HSE06+BSE gives K3NaH2O2Cl2 in Pm an Eb^exc of the direct-exciton ground state of 1.254 eV, an EX (lowest bright state) of 4.177 eV and a n_BSE(589 nm) of 1.687.
HSE06+BSE predicts that CsK2AsO4 in I-42m (at 10 GPa) has an Eb^exc of the direct-exciton ground state of 1.116 eV and a n_BSE(589 nm) of 1.783.
HSE06+BSE gives magnesium dicarbide (MgC2) in P4_2/mnm (-0.8% biaxial strain in the (001) plane) an Eb^exc of the direct-exciton ground state of 0.485 eV, an optical reflectivity at a wavelength of 589 nm of 12.78 % and a real part of the complex refractive index at 589 nm of 2.113.
G0W0+BSE predicts that ferroelectric lithium metatantalate has an Eb^exc of the direct-exciton ground state of 0.528 eV and a n_BSE(589 nm) of 2.287. Experimentally, it has a refractive index of 2.18 (at 633 nm, zero field).
HSE06+BSE predicts that sulfur(VI) oxide (SO3) in P2_1/c (+1% biaxial strain in the (001) plane) has an Eb^exc of the direct-exciton ground state of 2.262 eV, an EX (lowest bright state) of 5.726 eV, a strong-absorption edge at α = 10 × 10⁴ cm⁻¹ of 5.585 eV, an optical reflectivity at a wavelength of 589 nm of 6.659 % and a real part of the complex refractive index at 589 nm of 1.696.
G0W0+BSE gives SbN9 in R-3 (at 2 GPa) an Eb^exc of the direct-exciton ground state of 0.967 eV, an optical reflectivity at a wavelength of 589 nm of 11.60 % and a real part of the complex refractive index at 589 nm of 2.033.
G0W0+BSE predicts that BaP2O4H4 in Ccce has an Eb^exc of the direct-exciton ground state of 1.329 eV, an EX (lowest bright state) of 6.449 eV and a n_BSE(589 nm) of 1.722.
HSE06+BSE gives magnesium carbodiimide (MgCN2) in R-3m (-1.5% biaxial strain in the (11-20) plane) an Eb^exc of the direct-exciton ground state of 1.233 eV and a n_BSE(589 nm) of 1.942.